Computed values

Crystal; Space group; Method; Hole mass within layers [m_e]; Hole density of states mass [m_e]; Effective density of valence states at 300 K [per cm³]; Distance to the next valence band of its spin [eV]; Distance to the valence top of the other spin [eV]
H₂O₅V₂; C2/m, no. 12; r²SCAN+U+rVV10; 3.2; 7.7; 5.3e+20; 0.05; 1.32
BrCl₇V₃; Cm, no. 8; r²SCAN+U+rVV10; 8.1; 8.9; 6.7e+20; 0.33; 1.99